First-principles data

We ran r²SCAN+rVV10 on Ca₂In₂S₅ (space group #164) (at a temperature of 300 K) and found that its lattice thermal conductivity κL of an individual 100 nm crystallite along the a axis is 7.2 W/(m K), its κL along b in a single 100 nm grain is 7.2 W/(m K) and its lattice thermal conductivity along the c axis within a single 100 nm grain is 0.93 W/(m K).
When NdTm3S6 (space group P21/m) (at 600 K) is calculated with DFT (r2SCAN), the lattice thermal conductivity κL of an individual 100 nm crystallite along the a axis is 1.1 W/(m K), the κL along b in a single 100 nm grain is 1.9 W/(m K) and the lattice thermal conductivity along the c axis within a single 100 nm grain is 1.4 W/(m K).
We ran DFT (r2SCAN) on Ba₂Ca(BO₃)₂ (space group #12) (at a temperature of 300 K) and found that its lattice thermal conductivity κL of an individual 100 nm crystallite along the a axis is 2.5 W/(m K), its κL along b in a single 100 nm grain is 2.1 W/(m K) and its lattice thermal conductivity along the c axis within a single 100 nm grain is 1.7 W/(m K).
When Ba₃BiO₃Cl₃ (space group #62) (at a temperature of 300 K) is calculated with r²SCAN+rVV10, the lattice thermal conductivity κL of an individual 100 nm crystallite along the a axis is 0.90 W/(m K), the κL along b in a single 100 nm grain is 1.0 W/(m K) and the lattice thermal conductivity along the c axis within a single 100 nm grain is 0.43 W/(m K).